Calculated properties

When Co3CrNi (space group Cm) is calculated with HSE12s (remark: doubtful: it relaxed to a cell whose proportions differ from the given one's by over 8%), the unit cell volume (10 atoms) is 136.7 Å³.